Pb4CdS5 [I4]; hybrid DFT (HSE06); unit cell volume 511.4 Å³; number of atoms in the cell 20
CuRuNbHf [Pmmm, no. 47]; MACE-MPA-0 (machine-learned potential); unit cell volume (Z = 1) 64.99 Å³
WNbKO6 [P2, no. 3]; r²SCAN+U; unit cell volume 609.3 Å³; number of formula units Z 5
Li4ClF3 [Pm-3m]; DFT (PBEsol); unit cell volume (8 atoms) 84.04 Å³; volume per atom 10.51 Å³